DFT results

2H-YCuO2 (space group P63/mmc) by r²SCAN → lowest optical phonon at the zone centre (negative if imaginary) 38.45 cm⁻¹, mean electronic relative permittivity 4.637, long-wavelength refractive index (mean over directions) 2.153, birefringence (extraordinary less ordinary index) -0.156
orthorhombic TiV2O6 (space group Pbcn, #60) by r2SCAN+U → calculated least direct gap 0.77 eV